Computed values

According to r2SCAN with spin–orbit coupling, holes in AlZrSbO6 (space group P42nm) has a Seebeck coefficient at 900 K and a carrier concentration of 1e+18 cm⁻³ of 708 uV/K, a Seebeck coefficient at 900 K and a carrier concentration of 1e+19 cm⁻³ of 510 uV/K, a Seebeck coefficient at 900 K and a carrier concentration of 1e+20 cm⁻³ of 313 uV/K and a Seebeck coefficient at 900 K and a carrier concentration of 1e+21 cm⁻³ of 135 uV/K.
At the HSE06 with spin–orbit coupling level, electrons in NaScGe2O6 (space group C2/c) shows a Seebeck coefficient at 900 K and a carrier concentration of 1e+18 cm⁻³ of -541 uV/K, a Seebeck coefficient at 900 K and a carrier concentration of 1e+19 cm⁻³ of -344 uV/K and a Seebeck coefficient at 900 K and a carrier concentration of 1e+20 cm⁻³ of -162 uV/K.
At the HSE06 with spin–orbit coupling level, valence-band holes in MgO₆Y₂Zr (space group P2₁/c) shows a Seebeck coefficient at 900 K and a carrier concentration of 1e+18 cm⁻³ of 817 uV/K, a Seebeck coefficient at 900 K and a carrier concentration of 1e+19 cm⁻³ of 619 uV/K, a Seebeck coefficient at 900 K and a carrier concentration of 1e+20 cm⁻³ of 422 uV/K and a Seebeck coefficient at 900 K and a carrier concentration of 1e+21 cm⁻³ of 230 uV/K.
At the HSE06 with spin–orbit coupling level, conduction electrons in O₆ScTeY (space group P-31c) shows a Seebeck coefficient at 900 K and a carrier concentration of 1e+18 cm⁻³ of -775 uV/K, a Seebeck coefficient at 900 K and a carrier concentration of 1e+19 cm⁻³ of -577 uV/K, a Seebeck coefficient at 900 K and a carrier concentration of 1e+20 cm⁻³ of -379 uV/K and a Seebeck coefficient at 900 K and a carrier concentration of 1e+21 cm⁻³ of -185 uV/K.
At the r2SCAN with spin–orbit coupling level, conduction electrons in Ag₂CdGeSe₃Te (space group Cm) (remark: The undoped crystal's own electrons and holes change the coefficient by 10 μV/K or more up to 10¹⁸ per cm³ at 600 K and up to 10¹⁹ at 900 K, and the second set's often at heavier doping and lower temperature too. Those values hang on the gap, and on giving electrons and holes the same relaxation time. r2SCAN usually makes a gap too narrow. HSE06 gives these bands a gap of 0.65 eV) shows a Seebeck coefficient at 900 K and a carrier concentration of 1e+18 cm⁻³ of -89 uV/K, a Seebeck coefficient at 900 K and a carrier concentration of 1e+19 cm⁻³ of -121 uV/K and a Seebeck coefficient at 900 K and a carrier concentration of 1e+20 cm⁻³ of -100 uV/K.
According to HSE06 with spin–orbit coupling, conduction electrons in sodium metathioborate (space group R-3c) has a Seebeck coefficient at 900 K and a carrier concentration of 1e+18 cm⁻³ of -784 uV/K, a Seebeck coefficient at 900 K and a carrier concentration of 1e+19 cm⁻³ of -585 uV/K, a Seebeck coefficient at 900 K and a carrier concentration of 1e+20 cm⁻³ of -386 uV/K and a Seebeck coefficient at 900 K and a carrier concentration of 1e+21 cm⁻³ of -185 uV/K.
According to r2SCAN with spin–orbit coupling, conduction electrons in IN₃Rb₂ (space group P4/mbm) has a Seebeck coefficient at 900 K and a carrier concentration of 1e+18 cm⁻³ of -651 uV/K, a Seebeck coefficient at 900 K and a carrier concentration of 1e+19 cm⁻³ of -453 uV/K, a Seebeck coefficient at 900 K and a carrier concentration of 1e+20 cm⁻³ of -262 uV/K and a Seebeck coefficient at 900 K and a carrier concentration of 1e+21 cm⁻³ of -101 uV/K.
At the r2SCAN with spin–orbit coupling level, conduction electrons in As₄HgMgSn₂ (space group I-4) (remark: The undoped crystal's own electrons and holes change the coefficient by 10 μV/K or more up to 10¹⁸ per cm³ at 600 K and up to 10¹⁸ at 900 K, and the second set's often at heavier doping and lower temperature too. Those values hang on the gap, and on giving electrons and holes the same relaxation time. r2SCAN usually makes a gap too narrow. HSE06 gives these bands a gap of 0.41 eV) shows a Seebeck coefficient at 900 K and a carrier concentration of 1e+18 cm⁻³ of -87 uV/K and a Seebeck coefficient at 900 K and a carrier concentration of 1e+19 cm⁻³ of -101 uV/K.